PBE predicts that Al3Au in Pm-3m has a cell volume V (4 atoms) of 66.49 Å³ and a volume per atom of 16.62 Å³.
r²SCAN predicts that Hf5Ni21Pt5Te10 in I4, no. 79 has a conventional cell volume (Z = 2) of 1436 Å³ and a volume per atom of 17.51 Å³.
r²SCAN+rVV10 predicts that C13H10FNO4S in Pc, no. 7 has a cell volume of 590.4 Å³ and a number of atoms in the cell of 60.
optB88-vdW gives In5AlSb6 in P3m1, no. 156 a unit cell volume of 428.9 Å³ and a number of formula units Z of 1.
Stillinger-Weber (force field) gives Cd5S3Te2 in I-4m2, no. 119 a unit cell volume of 564.2 Å³ and a number of formula units Z of 2.
r²SCAN predicts that MnNi4Zn3 in I4/mmm, no. 139 has a cell volume V (16 atoms) of 187.8 Å³ and a volume per atom of 11.74 Å³.
SevenNet-l3i5 (machine-learned potential) gives NbTaC in P3m1, no. 156 a volume of the unit cell of 42.58 Å³, a number of atoms in the cell of 3 and a volume per atom of 14.19 Å³.
HSE06 gives KAcTe2 in R-3m a conventional cell volume (hexagonal axes, Z = 3) of 500.9 Å³.
r²SCAN predicts that NiPt in Pmma has a volume of the unit cell of 52.71 Å³, a number of atoms in the cell of 4 and a volume per atom of 13.18 Å³.
PBEsol predicts that CsLiO in P4/nmm, no. 129 has a unit-cell volume of 107.6 Å³ and a number of atoms in the cell of 6.
LDA predicts that Zn2SSe in P3m1 has a cell volume V of 80.94 Å³ and a number of atoms in the cell of 4.
r²SCAN predicts that FeCo3Zn2 in Cmmm, no. 65 has a volume of the conventional unit cell of 279.4 Å³ and a number of formula units Z of 4.
r²SCAN predicts that low-temperature Ni3Sn2 has a volume of the unit cell (20 atoms) of 297.0 Å³.
HSE06 gives AlVO4 in C2/m a unit cell volume of 525.0 Å³ and a number of formula units Z of 8.
r²SCAN predicts that CeCo2Ge2 in I4/mmm, no. 139 has a unit cell volume of 165.4 Å³, a number of atoms in the cell of 10 and a volume per atom of 16.54 Å³.
MACE-MPA-0+D3(BJ) (machine-learned potential) predicts that LaScAl2O6 in P-3m1 has a cell volume of 117.5 Å³, a number of formula units Z of 1 and a volume per atom of 11.75 Å³.
PBEsol predicts that CdHgTe2 in P-4m2 has a unit cell volume of 137.4 Å³ and a number of formula units Z of 1.
SevenNet-0 (machine-learned potential) predicts that Mn6S4SeTe in Cm, no. 8 (remark: not the ground state) has a volume of the conventional unit cell of 591.0 Å³ and a number of atoms in the cell of 24.
r²SCAN+rVV10 predicts that Ag4CaSb2 in R-3m, no. 166 has a unit cell volume (hexagonal axes, Z = 3) of 459.6 Å³.
rev-vdW-DF2 gives Hf2VSe6 in P-3m1, no. 164 (remark: doubtful) a unit cell volume of 206.9 Å³ and a number of formula units Z of 1.
PET-MAD-S 1.6 (machine-learned potential) gives ZB InP a unit cell volume (8 atoms) of 205.8 Å³.
PBEsol gives rock-salt LiCl in Fm-3m, no. 225 a unit cell volume (Z = 4) of 129.6 Å³ and a volume per atom of 16.20 Å³.
r²SCAN+rVV10 predicts that KLi2CuCl4 in I-42m, no. 121 has a volume of the unit cell (16 atoms) of 343.8 Å³ and a volume per atom of 21.49 Å³.
r²SCAN+D3(BJ) predicts that monoclinic InSe in C2/m has a cell volume V (8 atoms) of 214.8 Å³.